Calculated properties

We ran r²SCAN on A15 Ti3Pd and found that its unit cell volume is 128.1 Å³ and its number of formula units Z is 2.